Computed values

r2SCAN+SOC run on MgInGaTe4 (I-4, #82), holes finished: thermoelectric power at room temperature and a carrier density of 1e+18 cm⁻³ = 492 μV/K, thermoelectric power at room temperature and a carrier density of 1e+19 cm⁻³ = 296 μV/K, thermoelectric power at room temperature and a carrier density of 1e+20 cm⁻³ = 124 μV/K, thermoelectric power at room temperature and a carrier density of 1e+21 cm⁻³ = 38 μV/K
HSE06+SOC run on Zr3Pd4As4 (Pm, #6), holes finished: thermoelectric power at room temperature and a carrier density of 1e+18 cm⁻³ = -3 μV/K, thermoelectric power at room temperature and a carrier density of 1e+19 cm⁻³ = -3 μV/K, thermoelectric power at room temperature and a carrier density of 1e+20 cm⁻³ = -2 μV/K, thermoelectric power at room temperature and a carrier density of 1e+21 cm⁻³ = 21 μV/K
HSE06+SOC run on Ag2CdSiS4 (I-42m, #121), holes finished: thermoelectric power at room temperature and a carrier density of 1e+18 cm⁻³ = 591 μV/K, thermoelectric power at room temperature and a carrier density of 1e+19 cm⁻³ = 393 μV/K, thermoelectric power at room temperature and a carrier density of 1e+20 cm⁻³ = 196 μV/K, thermoelectric power at room temperature and a carrier density of 1e+21 cm⁻³ = 57 μV/K
r2SCAN+SOC run on 6R-CaGe2, holes (remark: The undoped crystal's own electrons and holes change the coefficient by 10 μV/K or more up to 10²⁰ per cm³ at 300 K, up to 10²⁰ at 600 K and up to 10²⁰ at 900 K, and the second set's often at heavier doping and lower temperature too. Those values, of which some even have their sign reversed, hang on the overlap, and on giving electrons and holes the same relaxation time. r2SCAN can close a real gap. HSE06 gives these bands no gap) finished: thermoelectric power at room temperature and a carrier density of 1e+18 cm⁻³ = -45 μV/K, thermoelectric power at room temperature and a carrier density of 1e+19 cm⁻³ = -45 μV/K, thermoelectric power at room temperature and a carrier density of 1e+20 cm⁻³ = -40 μV/K, thermoelectric power at room temperature and a carrier density of 1e+21 cm⁻³ = 11 μV/K
r2SCAN+SOC run on BaZnSbF (P4/nmm, #129), electron transport (remark: The undoped crystal's own electrons and holes change the coefficient by 10 μV/K or more up to 10²⁰ per cm³ at 300 K, up to 10²⁰ at 600 K and up to 10²⁰ at 900 K, and the second set's often at heavier doping and lower temperature too. Those values, of which some even have their sign reversed, hang on the overlap, and on giving electrons and holes the same relaxation time. r2SCAN can close a real gap) finished: thermoelectric power at room temperature and a carrier density of 1e+18 cm⁻³ = -8 μV/K, thermoelectric power at room temperature and a carrier density of 1e+19 cm⁻³ = -13 μV/K, thermoelectric power at room temperature and a carrier density of 1e+20 cm⁻³ = -31 μV/K
HSE06 hybrid DFT run on NaPrTiO4 (P4/nmm), holes finished: thermoelectric power at room temperature and a carrier density of 1e+18 cm⁻³ = 731 μV/K, thermoelectric power at room temperature and a carrier density of 1e+19 cm⁻³ = 533 μV/K, thermoelectric power at room temperature and a carrier density of 1e+20 cm⁻³ = 338 μV/K, thermoelectric power at room temperature and a carrier density of 1e+21 cm⁻³ = 163 μV/K
r2SCAN+SOC run on GaAlTe3 (Cc, #9), electron transport (remark: The undoped crystal's own electrons and holes change the coefficient by 10 μV/K or more up to 10¹⁸ per cm³ at 900 K, and the second set's often at heavier doping and lower temperature too. Those values hang on the gap, and on giving electrons and holes the same relaxation time. r2SCAN usually makes a gap too narrow. HSE06 gives these bands a gap of 1.23 eV) finished: thermoelectric power at room temperature and a carrier density of 1e+18 cm⁻³ = -383 μV/K, thermoelectric power at room temperature and a carrier density of 1e+19 cm⁻³ = -194 μV/K, thermoelectric power at room temperature and a carrier density of 1e+20 cm⁻³ = -65 μV/K, thermoelectric power at room temperature and a carrier density of 1e+21 cm⁻³ = -29 μV/K
HSE06+SOC run on RhPSe (P213, #198), electron transport finished: thermoelectric power at room temperature and a carrier density of 1e+18 cm⁻³ = -695 μV/K, thermoelectric power at room temperature and a carrier density of 1e+19 cm⁻³ = -498 μV/K, thermoelectric power at room temperature and a carrier density of 1e+20 cm⁻³ = -304 μV/K, thermoelectric power at room temperature and a carrier density of 1e+21 cm⁻³ = -136 μV/K
HSE06+SOC run on BaLaCuTeSe2 (Cmcm, #63), holes finished: thermoelectric power at room temperature and a carrier density of 1e+18 cm⁻³ = 437 μV/K, thermoelectric power at room temperature and a carrier density of 1e+19 cm⁻³ = 246 μV/K, thermoelectric power at room temperature and a carrier density of 1e+20 cm⁻³ = 105 μV/K, thermoelectric power at room temperature and a carrier density of 1e+21 cm⁻³ = 32 μV/K
HSE06+SOC run on defect chalcopyrite HgAl2Se4, electron transport finished: thermoelectric power at room temperature and a carrier density of 1e+18 cm⁻³ = -289 μV/K, thermoelectric power at room temperature and a carrier density of 1e+19 cm⁻³ = -118 μV/K, thermoelectric power at room temperature and a carrier density of 1e+20 cm⁻³ = -32 μV/K
r2SCAN+SOC run on Al2O3 (C2/m, #12), electron transport finished: thermoelectric power at room temperature and a carrier density of 1e+18 cm⁻³ = -385 μV/K, thermoelectric power at room temperature and a carrier density of 1e+19 cm⁻³ = -196 μV/K, thermoelectric power at room temperature and a carrier density of 1e+20 cm⁻³ = -60 μV/K
r2SCAN+SOC run on BaMo2O5(SeO3)2 (Cmc21, #36), holes (remark: The holes are so heavy that they may hop rather than move in bands, which the calculation assumes) finished: thermoelectric power at room temperature and a carrier density of 1e+18 cm⁻³ = 705 μV/K, thermoelectric power at room temperature and a carrier density of 1e+19 cm⁻³ = 506 μV/K, thermoelectric power at room temperature and a carrier density of 1e+20 cm⁻³ = 310 μV/K, thermoelectric power at room temperature and a carrier density of 1e+21 cm⁻³ = 130 μV/K
r2SCAN+SOC run on barite-type KClO4, electron transport finished: thermoelectric power at room temperature and a carrier density of 1e+18 cm⁻³ = -428 μV/K, thermoelectric power at room temperature and a carrier density of 1e+19 cm⁻³ = -236 μV/K, thermoelectric power at room temperature and a carrier density of 1e+20 cm⁻³ = -81 μV/K
HSE06+SOC run on beta-PbO2 (P42/mnm, #136), electron transport finished: thermoelectric power at room temperature and a carrier density of 1e+18 cm⁻³ = -72 μV/K, thermoelectric power at room temperature and a carrier density of 1e+19 cm⁻³ = -83 μV/K, thermoelectric power at room temperature and a carrier density of 1e+20 cm⁻³ = -22 μV/K
r2SCAN+SOC run on BaAs3 (C2/m, #12), holes (remark: The undoped crystal's own electrons and holes change the coefficient by 10 μV/K or more up to 10²⁰ per cm³ at 300 K, up to 10²⁰ at 600 K and up to 10²⁰ at 900 K, and the second set's often at heavier doping and lower temperature too. Those values, of which some even have their sign reversed, hang on the overlap, and on giving electrons and holes the same relaxation time. r2SCAN can close a real gap) finished: thermoelectric power at room temperature and a carrier density of 1e+18 cm⁻³ = 5 μV/K, thermoelectric power at room temperature and a carrier density of 1e+19 cm⁻³ = 8 μV/K, thermoelectric power at room temperature and a carrier density of 1e+20 cm⁻³ = 28 μV/K, thermoelectric power at room temperature and a carrier density of 1e+21 cm⁻³ = 10 μV/K
r2SCAN+SOC run on RbCdBr3 (Pnma, #62), holes finished: thermoelectric power at room temperature and a carrier density of 1e+18 cm⁻³ = 703 μV/K, thermoelectric power at room temperature and a carrier density of 1e+19 cm⁻³ = 505 μV/K, thermoelectric power at room temperature and a carrier density of 1e+20 cm⁻³ = 310 μV/K, thermoelectric power at room temperature and a carrier density of 1e+21 cm⁻³ = 131 μV/K
r2SCAN+SOC run on NdBi2O4I (P4/mmm, #123), holes finished: thermoelectric power at room temperature and a carrier density of 1e+18 cm⁻³ = 620 μV/K, thermoelectric power at room temperature and a carrier density of 1e+19 cm⁻³ = 422 μV/K, thermoelectric power at room temperature and a carrier density of 1e+20 cm⁻³ = 224 μV/K, thermoelectric power at room temperature and a carrier density of 1e+21 cm⁻³ = 59 μV/K
r2SCAN+SOC run on InTe2Se (P21/m, #11), electron transport (remark: The undoped crystal's own electrons and holes change the coefficient by 10 μV/K or more up to 10²¹ per cm³ at 300 K, up to 10²¹ at 600 K and up to 10²¹ at 900 K, and the second set's often at heavier doping and lower temperature too. Those values, of which some even have their sign reversed, hang on the overlap, and on giving electrons and holes the same relaxation time. r2SCAN can close a real gap) finished: thermoelectric power at room temperature and a carrier density of 1e+18 cm⁻³ = 0 μV/K, thermoelectric power at room temperature and a carrier density of 1e+19 cm⁻³ = 0 μV/K, thermoelectric power at room temperature and a carrier density of 1e+20 cm⁻³ = 0 μV/K
r2SCAN+SOC run on RuIn3 (P42/mnm), electrons (remark: The undoped crystal's own electrons and holes change the coefficient by 10 μV/K or more up to 10¹⁹ per cm³ at 600 K and up to 10²⁰ at 900 K, and the second set's often at heavier doping and lower temperature too. Those values, of which some even have their sign reversed, hang on the gap, and on giving electrons and holes the same relaxation time. HSE06 gives these bands a gap of 0.56 eV) finished: thermoelectric power at room temperature and a carrier density of 1e+18 cm⁻³ = -588 μV/K, thermoelectric power at room temperature and a carrier density of 1e+19 cm⁻³ = -396 μV/K, thermoelectric power at room temperature and a carrier density of 1e+20 cm⁻³ = -224 μV/K, thermoelectric power at room temperature and a carrier density of 1e+21 cm⁻³ = -112 μV/K
HSE06+SOC run on MgAl2Si2 (P-3m1), holes finished: thermoelectric power at room temperature and a carrier density of 1e+18 cm⁻³ = -18 μV/K, thermoelectric power at room temperature and a carrier density of 1e+19 cm⁻³ = -17 μV/K, thermoelectric power at room temperature and a carrier density of 1e+20 cm⁻³ = -12 μV/K, thermoelectric power at room temperature and a carrier density of 1e+21 cm⁻³ = 22 μV/K
HSE06+SOC run on SnTe (R3m, #160), electron transport finished: thermoelectric power at room temperature and a carrier density of 1e+20 cm⁻³ = -72 μV/K, thermoelectric power at room temperature and a carrier density of 1e+21 cm⁻³ = -49 μV/K
HSE06+SOC run on SrHf(BO3)2 (R-3), holes finished: thermoelectric power at room temperature and a carrier density of 1e+18 cm⁻³ = 685 μV/K, thermoelectric power at room temperature and a carrier density of 1e+19 cm⁻³ = 487 μV/K, thermoelectric power at room temperature and a carrier density of 1e+20 cm⁻³ = 292 μV/K, thermoelectric power at room temperature and a carrier density of 1e+21 cm⁻³ = 125 μV/K
HSE06+SOC run on y-Y2Si2O7, electron transport finished: thermoelectric power at room temperature and a carrier density of 1e+18 cm⁻³ = -431 μV/K, thermoelectric power at room temperature and a carrier density of 1e+19 cm⁻³ = -238 μV/K, thermoelectric power at room temperature and a carrier density of 1e+20 cm⁻³ = -84 μV/K, thermoelectric power at room temperature and a carrier density of 1e+21 cm⁻³ = -24 μV/K
r2SCAN+SOC run on weberite-type Na2Te2O7, electron transport finished: thermoelectric power at room temperature and a carrier density of 1e+18 cm⁻³ = -390 μV/K, thermoelectric power at room temperature and a carrier density of 1e+19 cm⁻³ = -201 μV/K, thermoelectric power at room temperature and a carrier density of 1e+20 cm⁻³ = -63 μV/K
r2SCAN+SOC run on Cu2HgGeSeS3 (Cm, #8), holes (remark: The undoped crystal's own electrons and holes change the coefficient by 10 μV/K or more up to 10¹⁸ per cm³ at 300 K, up to 10¹⁹ at 600 K and up to 10²⁰ at 900 K, and the second set's often at heavier doping and lower temperature too. Those values, of which some even have their sign reversed, hang on the gap, and on giving electrons and holes the same relaxation time. r2SCAN usually makes a gap too narrow. HSE06 gives these bands a gap of 0.95 eV) finished: thermoelectric power at room temperature and a carrier density of 1e+18 cm⁻³ = 515 μV/K, thermoelectric power at room temperature and a carrier density of 1e+19 cm⁻³ = 369 μV/K, thermoelectric power at room temperature and a carrier density of 1e+20 cm⁻³ = 198 μV/K, thermoelectric power at room temperature and a carrier density of 1e+21 cm⁻³ = 71 μV/K
r2SCAN+SOC run on ScPSe2S2 (P-1, #2), holes finished: thermoelectric power at room temperature and a carrier density of 1e+18 cm⁻³ = 649 μV/K, thermoelectric power at room temperature and a carrier density of 1e+19 cm⁻³ = 451 μV/K, thermoelectric power at room temperature and a carrier density of 1e+20 cm⁻³ = 257 μV/K, thermoelectric power at room temperature and a carrier density of 1e+21 cm⁻³ = 96 μV/K
r2SCAN+SOC run on wurtzite BeS (P63mc, #186), electron transport finished: thermoelectric power at room temperature and a carrier density of 1e+18 cm⁻³ = -444 μV/K, thermoelectric power at room temperature and a carrier density of 1e+19 cm⁻³ = -250 μV/K, thermoelectric power at room temperature and a carrier density of 1e+20 cm⁻³ = -90 μV/K, thermoelectric power at room temperature and a carrier density of 1e+21 cm⁻³ = -60 μV/K
HSE06+SOC run on K2TiHF7 (P21/m, #11), electron transport (remark: The electrons are so heavy that they may hop rather than move in bands, which the calculation assumes) finished: thermoelectric power at room temperature and a carrier density of 1e+18 cm⁻³ = -902 μV/K, thermoelectric power at room temperature and a carrier density of 1e+19 cm⁻³ = -704 μV/K, thermoelectric power at room temperature and a carrier density of 1e+20 cm⁻³ = -506 μV/K, thermoelectric power at room temperature and a carrier density of 1e+21 cm⁻³ = -307 μV/K
r2SCAN+SOC run on SrY2S4 (Pnma, #62), holes finished: thermoelectric power at room temperature and a carrier density of 1e+18 cm⁻³ = 518 μV/K, thermoelectric power at room temperature and a carrier density of 1e+19 cm⁻³ = 321 μV/K, thermoelectric power at room temperature and a carrier density of 1e+20 cm⁻³ = 139 μV/K, thermoelectric power at room temperature and a carrier density of 1e+21 cm⁻³ = 46 μV/K